Formula & Space group & Functional & Spin contribution to the magnetization [T] \\
\hline
Mn2VO6 & P42/mnm, #136 & r2SCAN + SOC & 0.95 \\